First-principles data

When ScPt3B [Pm-3m] is calculated with SCAN, the volume of the unit cell is 73.52 Å³ and the number of atoms in the cell is 5. When KAsSe2 [Cc] is calculated with r2SCAN+D3, the volume of the unit cell (32 atoms) is 967.4 Å³ and the volume per atom is 30.23 Å³. We ran DFT (PBEsol) on CaZn3SSe3 [P3m1] and found that its volume of the unit cell (Z = 1) is 191.8 Å³ and its volume per atom is 23.97 Å³. When In2Ga2P3As [Amm2] is calculated with DFT (PBE), the volume of the unit cell is 390.1 Å³ and the number of formula units Z is 2. We ran revPBE on CuAu-ordered In0.5Ga0.5Sb and found that its volume of the unit cell is 136.2 Å³ and its number of atoms in the cell is 4. When Ca3Ag [Pm-3m] is calculated with DFT (PBEsol), the volume of the unit cell (4 atoms) is 122.0 Å³. When PtGeTe [Pca21] is calculated with DFT (r2SCAN), the volume of the unit cell (12 atoms) is 250.6 Å³. When CoCu2Al4 [R-3m] is calculated with DFT (PBEsol), the volume of the unit cell (hexagonal axes, Z = 3) is 279.1 Å³. We ran DFT (PBE) on Fe4B3 [C2/c] and found that its volume of the unit cell is 239.4 Å³, its number of formula units Z is 4 and its volume per atom is 8.550 Å³. We ran r2SCAN0 on LiBa4CuC2O10 [I-42m] and found that its volume of the unit cell is 499.7 Å³, its number of atoms in the cell is 36 and its volume per atom is 13.88 Å³. We ran DFT (PBEsol) on ordered Sc0.6In0.4N [C2/m] and found that its volume of the unit cell is 234.9 Å³ and its number of atoms in the cell is 20. We ran DFT (PBEsol) on CuInSnTe3Se [P1] and found that its volume of the unit cell (Z = 1) is 211.1 Å³. When BaZnMnSe3 [Cmcm] is calculated with r2SCAN+rVV10, the volume of the unit cell (24 atoms) is 590.2 Å³. When Fe13Ge3 [Pm-3m] is calculated with PET-OMat-S (machine-learned potential), the volume of the unit cell (16 atoms) is 186.7 Å³. We ran DFT (r2SCAN) on CoCr2Se4 [C2/m] and found that its volume of the unit cell (14 atoms) is 259.3 Å³. We ran DFT (PBE) on fcc Ni and found that its volume of the unit cell is 43.46 Å³ and its number of atoms in the cell is 4. We ran DFT (r2SCAN) on Ag2CuAl2 [R-3m] and found that its volume of the unit cell (hexagonal axes) is 230.9 Å³ and its number of formula units Z is 3. We ran DFT (PBE) on osbornite (TiN) and found that its volume of the unit cell (Z = 4) is 77.25 Å³ and its volume per atom is 9.656 Å³. We ran DFT (r2SCAN) on Sc5NbN6 [C2/m] and found that its volume of the unit cell is 267.1 Å³, its number of formula units Z is 2 and its volume per atom is 11.13 Å³. We ran DFT (PBEsol) on TaV8Mo [C2/m] and found that its volume of the unit cell is 273.5 Å³ and its number of atoms in the cell is 20. We ran hybrid DFT (HSE06) on GaVO4 [I-4] and found that its volume of the unit cell is 249.5 Å³ and its number of atoms in the cell is 12. When Sb3Al2P3As2 [Imm2] is calculated with MACE-MPA-0 (machine-learned potential), the volume of the unit cell is 536.0 Å³ and the number of formula units Z is 2. We ran r2SCAN+rVV10 on RbBeP [P63/mmc] and found that its volume of the unit cell is 132.9 Å³ and its number of atoms in the cell is 6. When PbCd5Se6 [P3m1] is calculated with PET-OMAD-S (machine-learned potential), the volume of the unit cell is 355.9 Å³, the number of formula units Z is 1 and the volume per atom is 29.66 Å³. When calcite-type FeCO3 is calculated with SevenNet-l3i5 (machine-learned potential) (remark: not the ground state), the volume of the unit cell (hexagonal axes, 30 atoms) is 305.5 Å³ and the volume per atom is 10.18 Å³. We ran DFT (PBEsol) on NiCu4Ag2Zn [P4/mmm] and found that its volume of the unit cell (8 atoms) is 102.5 Å³. When MoAl5 [P6322] is calculated with EAM (force field), the volume of the unit cell (Z = 2) is 204.5 Å³ and the volume per atom is 17.04 Å³. We ran GFN1-xTB (tight binding) on Ga4PAs3 [Amm2] and found that its volume of the unit cell (16 atoms) is 377.9 Å³. We ran rVV10 on C6ClI2N3O6 [C2] and found that its volume of the unit cell is 659.9 Å³ and its number of formula units Z is 2. When Y4Ge3SiO14 [R-3m] is calculated with DFT (r2SCAN), the volume of the unit cell (hexagonal axes, 66 atoms) is 714.8 Å³. When RbAlSbH [P3m1] is calculated with DFT (LDA), the volume of the unit cell (Z = 1) is 99.31 Å³. When Tl2HgBr4 [P21] is calculated with r2SCAN+rVV10, the volume of the unit cell (14 atoms) is 473.1 Å³ and the volume per atom is 33.79 Å³.